DFT results

[r2SCAN+rVV10] Cs6H5Br (No. 12): splitting of the top two valence bands = 0.08 eV
[DFT (r2SCAN)] BaGa2Ge2O8 (No. 15): splitting of the top two valence bands = 0.00 eV
[r2SCAN+rVV10] Ra2SbCl (No. 166): splitting of the top two valence bands = 0.00 eV
[r2SCAN+rVV10] SrPbS2 (P4/mmm): splitting of the top two valence bands = 1.50 eV